scandium(III) bromide in R-3, rhombohedral, holes / HSE06+SOC / 300 K Seebeck coefficient when doped to 1e+18 carriers per cubic centimeter: 569 μV/K / 300 K Seebeck coefficient when doped to 1e+19 carriers per cubic centimeter: 373 μV/K / 300 K Seebeck coefficient when doped to 1e+20 carriers per cubic centimeter: 194 μV/K / 300 K Seebeck coefficient when doped to 1e+21 carriers per cubic centimeter: 68 μV/K
BaCuSeF in P4/nmm, holes / r2SCAN+SOC / 300 K Seebeck coefficient when doped to 1e+18 carriers per cubic centimeter: 571 μV/K / 300 K Seebeck coefficient when doped to 1e+19 carriers per cubic centimeter: 374 μV/K / 300 K Seebeck coefficient when doped to 1e+20 carriers per cubic centimeter: 191 μV/K / 300 K Seebeck coefficient when doped to 1e+21 carriers per cubic centimeter: 61 μV/K
divanadium pentoxide in C2/m, monoclinic, electron carriers / HSE06+SOC / 300 K Seebeck coefficient when doped to 1e+18 carriers per cubic centimeter: -638 μV/K / 300 K Seebeck coefficient when doped to 1e+19 carriers per cubic centimeter: -441 μV/K / 300 K Seebeck coefficient when doped to 1e+20 carriers per cubic centimeter: -248 μV/K / 300 K Seebeck coefficient when doped to 1e+21 carriers per cubic centimeter: -93 μV/K
post-perovskite MgGeO3 in Cmcm, holes / HSE06+SOC / 300 K Seebeck coefficient when doped to 1e+18 carriers per cubic centimeter: 645 μV/K / 300 K Seebeck coefficient when doped to 1e+19 carriers per cubic centimeter: 448 μV/K / 300 K Seebeck coefficient when doped to 1e+20 carriers per cubic centimeter: 257 μV/K / 300 K Seebeck coefficient when doped to 1e+21 carriers per cubic centimeter: 123 μV/K
ZnInAlTe3Se in P1, electrons / r2SCAN+SOC / 300 K Seebeck coefficient when doped to 1e+18 carriers per cubic centimeter: -410 μV/K / 300 K Seebeck coefficient when doped to 1e+19 carriers per cubic centimeter: -224 μV/K / 300 K Seebeck coefficient when doped to 1e+20 carriers per cubic centimeter: -106 μV/K / 300 K Seebeck coefficient when doped to 1e+21 carriers per cubic centimeter: -33 μV/K
rock-salt cadmium monosulfide, holes / r2SCAN+SOC (remark: The undoped crystal's own electrons and holes change the coefficient by 10 μV/K or more up to 10¹⁸ per cm³ at 600 K and up to 10¹⁹ at 900 K, and the second set's often at heavier doping and lower temperature too. Those values, of which some even have their sign reversed, hang on the gap, and on giving electrons and holes the same relaxation time. r2SCAN usually makes a gap too narrow. HSE06 gives these bands a gap of 1.23 eV) / 300 K Seebeck coefficient when doped to 1e+18 carriers per cubic centimeter: 749 μV/K / 300 K Seebeck coefficient when doped to 1e+19 carriers per cubic centimeter: 551 μV/K / 300 K Seebeck coefficient when doped to 1e+20 carriers per cubic centimeter: 352 μV/K / 300 K Seebeck coefficient when doped to 1e+21 carriers per cubic centimeter: 155 μV/K
Mg3ZnO4 in R-3m, holes / HSE06+SOC / 300 K Seebeck coefficient when doped to 1e+18 carriers per cubic centimeter: 689 μV/K / 300 K Seebeck coefficient when doped to 1e+19 carriers per cubic centimeter: 491 μV/K / 300 K Seebeck coefficient when doped to 1e+20 carriers per cubic centimeter: 295 μV/K / 300 K Seebeck coefficient when doped to 1e+21 carriers per cubic centimeter: 115 μV/K
O9Sb2Sr3Zn in P-3m1, trigonal, electron carriers / r2SCAN+SOC / 300 K Seebeck coefficient when doped to 1e+18 carriers per cubic centimeter: -312 μV/K / 300 K Seebeck coefficient when doped to 1e+19 carriers per cubic centimeter: -135 μV/K / 300 K Seebeck coefficient when doped to 1e+20 carriers per cubic centimeter: -36 μV/K
Ba3SrCa2Te6 in C2/m, holes / HSE06+SOC / 300 K Seebeck coefficient when doped to 1e+18 carriers per cubic centimeter: 440 μV/K / 300 K Seebeck coefficient when doped to 1e+19 carriers per cubic centimeter: 254 μV/K / 300 K Seebeck coefficient when doped to 1e+20 carriers per cubic centimeter: 102 μV/K / 300 K Seebeck coefficient when doped to 1e+21 carriers per cubic centimeter: 25 μV/K
zircon-type thulium orthovanadate, electron carriers / r2SCAN+SOC / 300 K Seebeck coefficient when doped to 1e+18 carriers per cubic centimeter: -517 μV/K / 300 K Seebeck coefficient when doped to 1e+19 carriers per cubic centimeter: -321 μV/K / 300 K Seebeck coefficient when doped to 1e+20 carriers per cubic centimeter: -142 μV/K / 300 K Seebeck coefficient when doped to 1e+21 carriers per cubic centimeter: -38 μV/K
4H-aluminium nitride, holes / r2SCAN+SOC / 300 K Seebeck coefficient when doped to 1e+18 carriers per cubic centimeter: 591 μV/K / 300 K Seebeck coefficient when doped to 1e+19 carriers per cubic centimeter: 395 μV/K / 300 K Seebeck coefficient when doped to 1e+20 carriers per cubic centimeter: 214 μV/K / 300 K Seebeck coefficient when doped to 1e+21 carriers per cubic centimeter: 112 μV/K
Ge3LaTi in P6_3/mmc, hexagonal, holes / r2SCAN+SOC (remark: The undoped crystal's own electrons and holes change the coefficient by 10 μV/K or more up to 10²¹ per cm³ at 300 K, up to 10²¹ at 600 K and up to 10²¹ at 900 K, and the second set's often at heavier doping and lower temperature too. Those values, of which some even have their sign reversed, hang on the overlap, and on giving electrons and holes the same relaxation time. HSE06 gives these bands no gap) / 300 K Seebeck coefficient when doped to 1e+18 carriers per cubic centimeter: -6 μV/K / 300 K Seebeck coefficient when doped to 1e+19 carriers per cubic centimeter: -6 μV/K / 300 K Seebeck coefficient when doped to 1e+20 carriers per cubic centimeter: -5 μV/K / 300 K Seebeck coefficient when doped to 1e+21 carriers per cubic centimeter: 0 μV/K
Mg7N6Si in Ibam, orthorhombic, holes / r2SCAN+SOC / 300 K Seebeck coefficient when doped to 1e+18 carriers per cubic centimeter: 526 μV/K / 300 K Seebeck coefficient when doped to 1e+19 carriers per cubic centimeter: 330 μV/K / 300 K Seebeck coefficient when doped to 1e+20 carriers per cubic centimeter: 153 μV/K / 300 K Seebeck coefficient when doped to 1e+21 carriers per cubic centimeter: 71 μV/K
RbS2Sc in R-3m, rhombohedral, holes / r2SCAN+SOC / 300 K Seebeck coefficient when doped to 1e+18 carriers per cubic centimeter: 528 μV/K / 300 K Seebeck coefficient when doped to 1e+19 carriers per cubic centimeter: 335 μV/K / 300 K Seebeck coefficient when doped to 1e+20 carriers per cubic centimeter: 172 μV/K / 300 K Seebeck coefficient when doped to 1e+21 carriers per cubic centimeter: 41 μV/K
AlAs2Na3 in Ibam, orthorhombic, electron carriers / r2SCAN+SOC / 300 K Seebeck coefficient when doped to 1e+18 carriers per cubic centimeter: -278 μV/K / 300 K Seebeck coefficient when doped to 1e+19 carriers per cubic centimeter: -116 μV/K / 300 K Seebeck coefficient when doped to 1e+20 carriers per cubic centimeter: -75 μV/K
magnesium indium selenide in R-3m, rhombohedral, holes / r2SCAN+SOC (remark: The undoped crystal's own electrons and holes change the coefficient by 10 μV/K or more up to 10¹⁹ per cm³ at 900 K, and the second set's often at heavier doping and lower temperature too. Those values, of which some even have their sign reversed, hang on the gap, and on giving electrons and holes the same relaxation time. r2SCAN usually makes a gap too narrow. HSE06 gives these bands a gap of 1.17 eV) / 300 K Seebeck coefficient when doped to 1e+18 carriers per cubic centimeter: 526 μV/K / 300 K Seebeck coefficient when doped to 1e+19 carriers per cubic centimeter: 330 μV/K / 300 K Seebeck coefficient when doped to 1e+20 carriers per cubic centimeter: 156 μV/K / 300 K Seebeck coefficient when doped to 1e+21 carriers per cubic centimeter: 81 μV/K
AsCoO4 in I4_1md, tetragonal, electron carriers / r2SCAN+U+SOC / 300 K Seebeck coefficient when doped to 1e+18 carriers per cubic centimeter: -528 μV/K / 300 K Seebeck coefficient when doped to 1e+19 carriers per cubic centimeter: -338 μV/K / 300 K Seebeck coefficient when doped to 1e+20 carriers per cubic centimeter: -184 μV/K / 300 K Seebeck coefficient when doped to 1e+21 carriers per cubic centimeter: -98 μV/K
Cd2S3Zn in Imm2, orthorhombic, electron carriers / HSE06+SOC / 300 K Seebeck coefficient when doped to 1e+18 carriers per cubic centimeter: -276 μV/K / 300 K Seebeck coefficient when doped to 1e+19 carriers per cubic centimeter: -108 μV/K / 300 K Seebeck coefficient when doped to 1e+20 carriers per cubic centimeter: -28 μV/K
S4Sn3 in R-3m, rhombohedral, holes / r2SCAN+SOC (remark: The undoped crystal's own electrons and holes change the coefficient by 10 μV/K or more up to 10²¹ per cm³ at 300 K, up to 10²¹ at 600 K and up to 10²¹ at 900 K, and the second set's often at heavier doping and lower temperature too. Those values hang on the overlap, and on giving electrons and holes the same relaxation time. r2SCAN can close a real gap. HSE06 gives these bands no gap) / 300 K Seebeck coefficient when doped to 1e+18 carriers per cubic centimeter: 13 μV/K / 300 K Seebeck coefficient when doped to 1e+19 carriers per cubic centimeter: 13 μV/K / 300 K Seebeck coefficient when doped to 1e+20 carriers per cubic centimeter: 14 μV/K / 300 K Seebeck coefficient when doped to 1e+21 carriers per cubic centimeter: 10 μV/K
half-Heusler TiIrAs in F-43m, holes / HSE06+SOC / 300 K Seebeck coefficient when doped to 1e+18 carriers per cubic centimeter: 526 μV/K / 300 K Seebeck coefficient when doped to 1e+19 carriers per cubic centimeter: 330 μV/K / 300 K Seebeck coefficient when doped to 1e+20 carriers per cubic centimeter: 153 μV/K / 300 K Seebeck coefficient when doped to 1e+21 carriers per cubic centimeter: 55 μV/K
Ag2O4Zn in I4_1/a, tetragonal, holes / r2SCAN+SOC (remark: The undoped crystal's own electrons and holes change the coefficient by 10 μV/K or more up to 10¹⁹ per cm³ at 900 K, and the second set's often at heavier doping and lower temperature too. Those values, of which some even have their sign reversed, hang on the gap, and on giving electrons and holes the same relaxation time. r2SCAN usually makes a gap too narrow. HSE06 gives these bands a gap of 2.18 eV) / 300 K Seebeck coefficient when doped to 1e+18 carriers per cubic centimeter: 739 μV/K / 300 K Seebeck coefficient when doped to 1e+19 carriers per cubic centimeter: 541 μV/K / 300 K Seebeck coefficient when doped to 1e+20 carriers per cubic centimeter: 343 μV/K / 300 K Seebeck coefficient when doped to 1e+21 carriers per cubic centimeter: 152 μV/K
CdZnTe2 in P-4m2, holes / HSE06+SOC / 300 K Seebeck coefficient when doped to 1e+18 carriers per cubic centimeter: 404 μV/K / 300 K Seebeck coefficient when doped to 1e+19 carriers per cubic centimeter: 231 μV/K / 300 K Seebeck coefficient when doped to 1e+20 carriers per cubic centimeter: 106 μV/K / 300 K Seebeck coefficient when doped to 1e+21 carriers per cubic centimeter: 28 μV/K
double perovskite La2MgO6Pt, holes / r2SCAN+SOC / 300 K Seebeck coefficient when doped to 1e+18 carriers per cubic centimeter: 606 μV/K / 300 K Seebeck coefficient when doped to 1e+19 carriers per cubic centimeter: 409 μV/K / 300 K Seebeck coefficient when doped to 1e+20 carriers per cubic centimeter: 219 μV/K / 300 K Seebeck coefficient when doped to 1e+21 carriers per cubic centimeter: 75 μV/K
ε-hafnium(II) hydride in I4/mmm, tetragonal, holes / HSE06+SOC / 300 K Seebeck coefficient when doped to 1e+18 carriers per cubic centimeter: -5 μV/K / 300 K Seebeck coefficient when doped to 1e+19 carriers per cubic centimeter: -5 μV/K / 300 K Seebeck coefficient when doped to 1e+20 carriers per cubic centimeter: -5 μV/K / 300 K Seebeck coefficient when doped to 1e+21 carriers per cubic centimeter: -4 μV/K